First-principles data

Calculations on cubic SrAu₄Bi (F4̄3m, No. 216) with r2SCAN meta-GGA yield an electrons per atom (filled shells, Au 5d) of 9.8, a band centre from the Fermi level (filled shells, Au 5d) of -4.28 eV, an electrons per atom (filled shells, Bi 6s) of 1.9, a band centre from the Fermi level (filled shells, Bi 6s) of -10.85 eV, an electrons per atom (filled shells, Bi 6p) of 3.8 and a band centre from the Fermi level (filled shells, Bi 6p) of -2.50 eV.